| formula | symmetry | case | functional | remark | result |
|---|---|---|---|---|---|
| Pt2CuZn5 | I4/mmm | - | r²SCAN | - | E_f -0.32 eV per atom |
| FeCrV4O12 | C2 | - | r2SCAN+U | - | average Fe vibrational frequency ω_av 229 cm⁻¹; average Cr vibrational frequency ω_av 305 cm⁻¹; average V vibrational frequency ω_av 369 cm⁻¹; average O vibrational frequency ω_av 439 cm⁻¹ |
| YRuGeSi | P21/m | 99Ru Mössbauer resonance | r²SCAN | - | Ru isomer shift relative to Ru metal -0.27 mm/s; quadrupole coupling eQV_zz at the Ru site -0.26 mm/s; electric field gradient (EFG) V_zz at ruthenium nuclei -3.29 ×10²¹ V/m²; Ru-site field-gradient asymmetry parameter 0.36 |
| Hf2GeP | P63/mmc | - | r²SCAN | - | V/N 19.1 A^3/atom |
| trigonal LiNbO3 | - | Zr replacing Li | HSE06 | - | charge-state transition level (2+/3+) referenced to the VBM 4.06 eV; charge-state transition level (2+/3+) under the CBM 1.06 eV |
| TiPoO4 | Cmc21 | - | r2SCANh | - | optical dielectric constant 5.67; lowest zone-center optical phonon frequency 57 cm⁻¹; max. Gamma-point phonon frequency (incl. LO/TO splitting) 907 cm⁻¹ |
| tetragonal Ta3B2 (100) on top of pyrite-type PdSb2 (110) | - | - | r2SCAN+rVV10 | - | work of separation W_sep 3.40 J/m²; shortest interatomic distance across the interface 2.18 angstrom; contact potential across the interface -0.975 eV |
| F-43m ScNiBi(110) on P42/nmc HfO2(100) | - | - | r2SCAN+rVV10 | - | work of separation W_sep 1.67 J/m²; shortest interatomic distance across the interface 2.02 angstrom; dipole-induced potential shift at the interface 1.72 eV |
| MnTh2N4 | I4/mmm | - | PBEsol | - | theoretical density 10.89 g/cm³; energy above the convex hull of competing phases -37 meV atom⁻¹; density of states at the Fermi energy 0.08 per eV per atom |
| Y2Cu2Ag | P4/mbm | - | r²SCAN | metallic, and in good metals electrons carry most of the heat | Pugh's ratio B/G 5.00; longitudinal sound velocity v_L 3.78 km s⁻¹; transverse acoustic velocity 1.50 km s⁻¹; mean acoustic wave velocity 1.70 km s⁻¹; Debye temp. 186 K; κ_ph,min 0.51 W/(m K) |
| Cs2UI4F2 | C2/m | - | r2SCAN+U | - | effective DOS N_v (T = 300 K) 4.9e+19 cm⁻³; VB1–VB2 splitting in the spin channel of the VBM 0.23 eV; splitting between the highest spin-up and highest spin-down valence states 0.58 eV |
| Zr6ON2(21-31) | P-31m | - | r²SCAN | - | γ_surf 1.86 J/m² |